Simulation summary

r²SCAN gives O5 Ru2 (No. 65) a shear elastic modulus of 88 GPa and a Young modulus of 231 GPa.
r²SCAN predicts that the monoclinic terbium oxyhydroxide (0 0 1) surface (O-terminated, with H beneath, from the bulk band edges) (remark: 4f levels left out) has a valence band maximum below the vacuum level of 4.87 eV.
r²SCAN with spin–orbit coupling gives holes in magnesium metasilicate (No. 60) a thermopower S with 1e+18 carriers/cm³ at room temperature of 698 uV/K, a thermopower S with 1e+19 carriers/cm³ at room temperature of 500 uV/K, a thermopower S with 1e+20 carriers/cm³ at room temperature of 304 uV/K and a thermopower S with 1e+21 carriers/cm³ at room temperature of 122 uV/K.
r²SCAN+rVV10 gives the P63/mmc Mg (0001)/Pm-3n V3Sn (111) interface, lattice match 4 an ideal work of separation of 2.18 J/m², a shortest nearest-neighbor distance across the interface of 2.72 Å and a contact potential difference of -0.204 eV.
HSE predicts that the Rh1 Ru5 Ta6 (1 0 0) surface (No. 12) (thickness t = 12.5 Å) has a theoretical bandgap energy of 0.00 eV.
r²SCAN gives O10 Pa1 Pu4 (No. 87) a theoretical bandgap energy of 0.00 eV.
r²SCAN+U predicts that CoCO3 (R-3c) has a n(Co 3d) per atom summed over filled states of 7.2, a cobalt 3d band centre (filled states only, valence band top at zero) of -2.44 eV, a n(C 2p) per atom summed over filled states of 1.4, a carbon 2p band centre (filled states only, valence band top at zero) of -6.97 eV, a n(O 2p) per atom summed over filled states of 4.8 and an oxygen 2p band centre (filled states only, valence band top at zero) of -4.19 eV.
GGA-PBEsol gives LaAg2Au2 (Immm) (remark: doubtful: the cell and its end members may not have kept one structure) a mixing enthalpy with respect to I4/mmm LaAu4 and I4/mmm LaAg4 of -37.64 meV atom⁻¹.
r²SCAN gives Al2 As2 Ga2 O9 (No. 55) an elastic constant C11 of 160 GPa, an elastic constant C12 of 87.0 GPa, an elastic constant C13 of 65.4 GPa, an elastic constant C22 of 172 GPa, an elastic constant C23 of 73.2 GPa and an elastic constant C33 of 276 GPa.
In experiments on In2O3 (Ia-3), the surface ionisation energy is 8.15 eV. r²SCAN predicts that the Rh2O3(II)-type indium(III) oxide (0 0 1) surface (terminated by a half layer of O, with O and In beneath, from the bulk band edges) has a valence band maximum below the vacuum level of 7.07 eV.
r²SCAN+rVV10 gives KBi2Cl8 (Cmmm) an absolute value of eQV_zz/h at the bismuth nucleus of 64.1 MHz and a position of the highest-frequency peak in the bismuth NQR spectrum of 10.7 MHz.
r²SCAN+rVV10 predicts that Fm-3m Pt(110) on Pm-3m TlBr(110) has a shortest nearest-neighbor distance across the interface of 2.48 Å and an interface dipole of 0.664 eV.